Computed values

PBEsol predicts that AuFe2Y3 [#123] (remark: doubtful: the cell's symmetry or starting geometry may have kept it from a lower structure) has a density of 7.817 g/cm³, a mean distance to the nearest neighbour of 2.887 Å, a lattice constant a of 3.517 Å, a lattice constant c of 9.879 Å and a mean distance from the Fe site to its 8 nearest neighbours of 2.900 Å.